First-principles data

[r²SCAN] Al11O15N in P1: heat capacity Cv at 50 K = 11 J/(mol K), heat capacity Cv at 100 K = 81 J/(mol K), heat capacity Cv at 200 K = 284 J/(mol K), heat capacity Cv at 298 K = 424 J/(mol K), heat capacity Cv at 600 K = 591 J/(mol K), heat capacity Cv at 1000 K = 643 J/(mol K)